Compound, Space group, Method, Result, observed
rhombohedral SrCuAl2, #160, DFT (r2SCAN), energy above hull (E_hull) 56 meV atom⁻¹; cohesive energy per atom 3.49 eV per atom; total density of states (TDOS) at EF 0.38 per eV per atom; bare electronic specific heat coefficient γ 3.56 mJ/(mol K²); D_calc 3.71 g cm⁻³, -
cubic HfNbFe2, #225, DFT (r2SCAN), energy above hull (E_hull) 161 meV atom⁻¹; cohesive energy per atom 5.56 eV per atom; total density of states (TDOS) at EF 0.65 per eV per atom; bare electronic specific heat coefficient γ 6.12 mJ/(mol K²); D_calc 10.58 g cm⁻³; formation enthalpy with spin-orbit coupling -0.040 eV per atom, -
tetragonal Y2AlGe2, #127, DFT (r2SCAN), energy above hull (E_hull) 24 meV atom⁻¹; cohesive energy per atom 4.72 eV per atom; total density of states (TDOS) at EF 0.38 per eV per atom; bare electronic specific heat coefficient γ 4.55 mJ/(mol K²); D_calc 5.51 g cm⁻³, -
PdPtGa, Pnma, DFT (r2SCAN), energy above hull (E_hull) 16 meV atom⁻¹; cohesive energy per atom 4.83 eV per atom; total density of states (TDOS) at EF 0.34 per eV per atom; bare electronic specific heat coefficient γ 2.43 mJ/(mol K²); D_calc 13.97 g cm⁻³; formation enthalpy with spin-orbit coupling -0.602 eV per atom, -
Sr3Ag4Zn2, C2/m, DFT (r2SCAN), energy above hull (E_hull) 11 meV atom⁻¹; cohesive energy per atom 2.47 eV per atom; total density of states (TDOS) at EF 0.51 per eV per atom; bare electronic specific heat coefficient γ 10.80 mJ/(mol K²); D_calc 5.80 g cm⁻³, -
CoPtO2, R-3m, r²SCAN+U, energy above hull (E_hull) 0.0 meV atom⁻¹; total density of states (TDOS) at EF 0.09 per eV per atom; bare electronic specific heat coefficient γ 0.88 mJ/(mol K²); D_calc 11.57 g cm⁻³; formation enthalpy with spin-orbit coupling -1.009 eV per atom, -
orthorhombic ZrTaAl, #74, DFT (r2SCAN), energy above hull (E_hull) 80 meV atom⁻¹; cohesive energy per atom 6.04 eV per atom; total density of states (TDOS) at EF 0.93 per eV per atom; bare electronic specific heat coefficient γ 6.60 mJ/(mol K²); D_calc 8.63 g cm⁻³; formation enthalpy with spin-orbit coupling -0.298 eV per atom, -
orthorhombic Pd3Cu13, #38, DFT (r2SCAN), energy above hull (E_hull) 13 meV atom⁻¹; cohesive energy per atom 4.00 eV per atom; total density of states (TDOS) at EF 0.29 per eV per atom; bare electronic specific heat coefficient γ 11.0 mJ/(mol K²); D_calc 9.77 g cm⁻³, -
monoclinic InTa5S8, #12, DFT (r2SCAN), energy above hull (E_hull) 91 meV atom⁻¹; cohesive energy per atom 5.77 eV per atom; total density of states (TDOS) at EF 0.43 per eV per atom; bare electronic specific heat coefficient γ 14.1 mJ/(mol K²); D_calc 7.99 g cm⁻³; formation enthalpy with spin-orbit coupling -1.059 eV per atom, -
cubic Zr3Al3C, #227, DFT (r2SCAN), energy above hull (E_hull) 79 meV atom⁻¹; cohesive energy per atom 5.70 eV per atom; total density of states (TDOS) at EF 0.76 per eV per atom; bare electronic specific heat coefficient γ 12.53 mJ/(mol K²); D_calc 5.12 g cm⁻³, -
hexagonal Ti2NiSb2, #194, DFT (r2SCAN), energy above hull (E_hull) 168 meV atom⁻¹; cohesive energy per atom 4.26 eV per atom; total density of states (TDOS) at EF 0.44 per eV per atom; bare electronic specific heat coefficient γ 5.15 mJ/(mol K²); D_calc 7.20 g cm⁻³; formation enthalpy with spin-orbit coupling -0.431 eV per atom, -
ZrIr4Sn6, I-42m, DFT (r2SCAN), energy above hull (E_hull) 147 meV atom⁻¹; cohesive energy per atom 5.19 eV per atom; total density of states (TDOS) at EF 0.35 per eV per atom; bare electronic specific heat coefficient γ 9.0 mJ/(mol K²); D_calc 11.25 g cm⁻³; formation enthalpy with spin-orbit coupling -0.288 eV per atom, -
orthorhombic Y3Sc4Pd4, #71, DFT (r2SCAN), energy above hull (E_hull) 79 meV atom⁻¹; cohesive energy per atom 4.71 eV per atom; total density of states (TDOS) at EF 0.96 per eV per atom; bare electronic specific heat coefficient γ 24.9 mJ/(mol K²); D_calc 5.90 g cm⁻³, -
full-Heusler Ni2HfSn, #225, DFT (r2SCAN), energy above hull (E_hull) 71 meV atom⁻¹; cohesive energy per atom 5.21 eV per atom; total density of states (TDOS) at EF 0.47 per eV per atom; bare electronic specific heat coefficient γ 4.44 mJ/(mol K²); D_calc 11.4 g cm⁻³; formation enthalpy with spin-orbit coupling -0.474 eV per atom, "Sommerfeld coefficient = 6.36 mJ/(mol K²) (Heusler), density = 11.35 g/cm³ (AlCu2Mn type, powder, X-ray density)"
ScMnIn5, P4/mmm, DFT (r2SCAN), energy above hull (E_hull) 5 meV atom⁻¹; cohesive energy per atom 2.99 eV per atom; total density of states (TDOS) at EF 0.41 per eV per atom; bare electronic specific heat coefficient γ 6.79 mJ/(mol K²); D_calc 7.07 g cm⁻³, -
Rh4CuGa5, P4/mmm, DFT (r2SCAN), energy above hull (E_hull) 40 meV atom⁻¹; cohesive energy per atom 4.56 eV per atom; total density of states (TDOS) at EF 0.26 per eV per atom; bare electronic specific heat coefficient γ 6.1 mJ/(mol K²); D_calc 10.16 g cm⁻³, -